Compound	Space group	Theory	Elastic tensor component C11 [GPa]	Elastic tensor component C12 [GPa]	Elastic tensor component C13 [GPa]	Elastic tensor component C22 [GPa]	Elastic tensor component C23 [GPa]	Elastic tensor component C33 [GPa]
Fe8Sn2B3	Pmmn	r²SCAN	283	111	91.2	293	100	211